Calculated properties

Calculations on SnSi3O8 [Immm] with r2SCAN meta-GGA yield a unit cell volume of 212.5 Å³ and a number of formula units Z of 2.
Calculations on Rb2CdOF2 [Immm] with r2SCAN meta-GGA yield a unit cell volume (Z = 2) of 241.4 Å³.
Calculations on Sc6Co3As2P [C2] with DFT (PBEsol) yield a unit cell volume (Z = 2) of 397.6 Å³.
With PET-MAD-S 1.6 (machine-learned potential), we obtain for ZrW3O8 [P1] a unit cell volume (12 atoms) of 126.7 Å³.
With r2SCAN meta-GGA, we obtain for Sr3LaWN5 [P2_1/m] a unit cell volume of 1426 Å³ and a number of atoms in the cell of 80.
With DFT (PBE), we obtain for LiNbS3 [R3c] a unit cell volume (hexagonal axes, Z = 6) of 590.0 Å³.
With r²SCAN+rVV10, we obtain for Pt2CuAl4 [I4/mmm] a unit cell volume (Z = 2) of 207.1 Å³.
Calculations on rock salt zinc sulphide with DFT (PBE) yield a unit cell volume of 133.0 Å³ and a number of formula units Z of 4.
Calculations on TaMoCN [P3m1] with AM05 yield a unit cell volume (4 atoms) of 41.85 Å³.
Calculations on ordered Sn0.125Si0.875 [Cm] with DFT (PBEsol) yield a unit cell volume of 344.7 Å³ and a number of atoms in the cell of 16.
With TPSS, we obtain for InSn [P4/mmm] a unit cell volume (2 atoms) of 53.40 Å³.
With r2SCAN meta-GGA, we obtain for In2Al2SbAs3 [P-4m2] a unit cell volume of 215.9 Å³, a number of formula units Z of 1 and a volume per atom of 26.99 Å³.
With PBE0, we obtain for Ca2ZrTiSi2O10 [P-1] a unit cell volume of 193.9 Å³, a number of formula units Z of 1 and a volume per atom of 12.12 Å³.
Calculations on ScTi6N9 [R-3] with r2SCAN meta-GGA yield a unit cell volume (hexagonal axes) of 531.8 Å³ and a number of formula units Z of 3.
Calculations on MnNiV2O7 [C2] with MACE-MPA-0 (machine-learned potential) (remark: not the ground state) yield a unit cell volume (22 atoms) of 281.4 Å³.
Calculations on Cu2ZrSn [P6_3/mmc] with r2SCAN meta-GGA yield a unit cell volume (8 atoms) of 134.6 Å³.
Calculations on Mg3NP [Pnma] with DFT (PBE) yield a unit cell volume of 293.8 Å³ and a number of atoms in the cell of 20.
Calculations on LiCuF2 [P4/mmm] with DFT (PBE) yield a unit cell volume (4 atoms) of 44.37 Å³.
Calculations on MnNiIr [Imm2] with DFT (PBE) yield a unit cell volume (6 atoms) of 74.94 Å³.
Calculations on chalcopyrite (copper iron sulfide) with PET-OMat-S (machine-learned potential) (remark: not the ground state) yield a unit cell volume of 279.8 Å³ and a number of atoms in the cell of 16.
Calculations on KCaBr3 [Cmcm] with r²SCAN+rVV10 yield a unit cell volume of 627.6 Å³, a number of formula units Z of 4 and a volume per atom of 31.38 Å³.
With PET-OMAD-S (machine-learned potential), we obtain for Cu3Ag3Al2 [P-62m] a unit cell volume (Z = 1) of 114.1 Å³.
With DFT (PBEsol), we obtain for β-molybdenum diboride a unit cell volume (hexagonal axes) of 162.4 Å³, a number of atoms in the cell of 18 and a volume per atom of 9.022 Å³.
With DFT (PBEsol), we obtain for NaRbK2OI2 [I4mm] a unit cell volume of 467.2 Å³ and a number of atoms in the cell of 14.